With r2SCAN+rVV10, we obtain for OsSbTe (Pbca) a cell volume (Z = 8) of 529.0 Å³.

With r²SCAN, we obtain for Ga1 Pd2 Sc4 (R-3m, no. 166) a unit cell volume (hexagonal axes, Z = 3) of 417.9 Å³ and a volume per atom of 19.90 Å³.